Calculated properties

Cd3O2S [Cc], oxygen interstitial (O(i)), in the growth regime where the defect forms most readily / r²SCAN with HSE06 band edges / defect formation energy ΔHD,q (q = +2, EF = EV): 1.22 eV / defect formation energy ΔHD,q (q = +1, EF = EV): 1.38 eV / defect formation energy ΔHD,q (q = 0, EF = EV): 2.05 eV